First-principles data

Formula, Symmetry, Functional, Remark, Result
Cs₂PuI₂Br₄, "C2/m, No. 12", r2SCAN+U, -, magnetic moment per formula unit 0.00 μB
CaPtF₆ (calcium hexafluoroplatinate(IV)), "R3̄, No. 148", r2SCAN0, -, net moment per formula unit 0.00 μB
NiCuAg₃, "P4/nmm, No. 129", r2SCAN, the magnetic order is undecided, magnetic moment per formula unit 0.00 μB
ZrNbMn₃Al, "P3̄m1, No. 164", r2SCAN, -, net moment 0.00 μB/formula unit
YNb₂C₃, "P3̄m1, No. 164", r2SCAN, -, total spin moment 0.00 μB per formula unit
layered perovskite NaLaTiO₄, -, r2SCAN, -, net moment 0.00 μB/formula unit
Ba₂ZnSb₂, "Ibam, No. 72", r2SCAN+rVV10, -, net moment per formula unit 0.00 μB
Mn₄Ru₄Rh₄SiGe₃, "P4̄3m, No. 215", r2SCAN, another spin order may be lower, magnetic moment 16.30 μB/formula unit
Co4Cu3, I4/mmm, vdW-DF-cx, another spin order may be lower, total spin moment 5.98 μB/formula unit
PtCu₂Au₇AlO₂, "R3m, No. 160", r2SCAN+rVV10, -, magnetic moment 0.00 μB/formula unit
Gd₂ZrO₅, "Pnma, No. 62", r2SCAN, the magnetic order is undecided, magnetic moment 0.00 μB per formula unit
Ti₆Co₅Zn, "Immm, No. 71", r2SCAN, -, total spin moment per formula unit 4.29 μB
Ti₃CrFe₄S₈, "P3̄m1, No. 164", LDA, another spin order may be lower, net moment 11.76 μB/formula unit
Cd₂MnGeO₅, "P4/nmm, No. 129", r2SCAN, -, magnetic moment per formula unit 0.00 μB
LiSrF₃, "Pm3̄m, No. 221", r2SCAN, -, total magnetic moment 0.00 μB per formula unit
CoPd, "R3̄m, No. 166", LDA, -, total magnetic moment 2.12 μB per formula unit
BiMn₂ScO₆, "R3, No. 146", LDA+U, -, total spin moment 8.0 μB per formula unit
MoMnIr₂, "P4/mmm, No. 123", PBEsol+SOC, -, magnetic moment per formula unit 1.11 μB
cubic perovskite strontium ferrate(IV), "Pm3̄m, No. 221", r2SCAN, -, total spin moment 3.9 μB/formula unit
Ru₃Rh, "R3̄m, No. 166", r2SCAN, -, magnetic moment 0.00 μB per formula unit
Ba₂EuReO₆, "Fm3̄m, No. 225", PBEsol+SOC, not the ground state, total spin moment per formula unit 6.66 μB
CuMnV2Te7, C2, PBEsol, another spin order may be lower, total magnetic moment 4.40 μB per formula unit
CrRuPt₂Cd₂, "R3m, No. 160", PBE, doubtful; another spin order may be lower, net magnetic moment 2.07 μB/formula unit
MnAlCrO₄ spinel, "Imma, No. 74", r2SCAN+U, -, net magnetic moment per f.u. 2.00 Bohr magnetons